Computed values

At the r2SCAN level, Ti3VIn2C2 (space group P3m1) shows a unit-cell volume of 116.6 Å³ and a number of atoms in the cell of 8. According to PBEsol, YHfPtPd (space group F-43m) has a cell volume (Z = 4) of 305.4 Å³ and a volume per atom of 19.09 Å³. At the r2SCAN level, CaZnAsN (space group P4/nmm) shows a cell volume of 137.6 Å³ and a number of atoms in the cell of 8. At the r2SCAN level, InSn2Ta3O10 (space group P4/mmm) shows a volume of the conventional unit cell of 234.1 Å³ and a number of formula units Z of 1. At the r2SCAN+U level, RaCrP2O7 (space group P-1) shows a cell volume of 303.6 Å³, a number of atoms in the cell of 22 and a volume per atom of 13.80 Å³. At the r2SCAN level, CaZn7O8 (space group P3m1) shows a unit cell volume of 198.2 Å³ and a number of formula units Z of 1. At the r2SCAN+SOC level, HfV2Rh9 (space group P-3m1) shows a unit cell volume of 167.6 Å³ and a number of formula units Z of 1. At the PET-OMat-S (machine-learned potential) level, MnFe (space group Cmmm) shows a volume of the conventional unit cell (12 atoms) of 134.1 Å³. At the r2SCAN level, Nb4TiCN4 (space group P-6m2) shows a cell volume V of 107.6 Å³ and a number of formula units Z of 1. According to r2SCAN, Hf16Ni31HgAl16 (space group Cm) has a cell volume of 1784 Å³ and a number of formula units Z of 2. At the MEAM (force field) level, L12 CuPd3 shows a unit cell volume of 55.19 Å³ and a number of atoms in the cell of 4. At the PBE+D3(BJ) level, WAsBr (space group P-6m2) shows a cell volume (6 atoms) of 115.0 Å³. At the r2SCAN level, Ba8Hg2O7I2 (space group C222) shows a cell volume of 1183 Å³, a number of atoms in the cell of 38 and a volume per atom of 31.12 Å³. At the r2SCAN level, Mg3Pd (space group Cmcm) shows a unit-cell volume (16 atoms) of 315.4 Å³ and a volume per atom of 19.71 Å³. At the PBEsol level, BeZn2SeTeS (space group Cm) shows a unit cell volume (24 atoms) of 506.7 Å³. At the PBE level, MoMn2B2C (space group Cmmm) shows a unit cell volume (12 atoms) of 108.0 Å³ and a volume per atom of 9.000 Å³.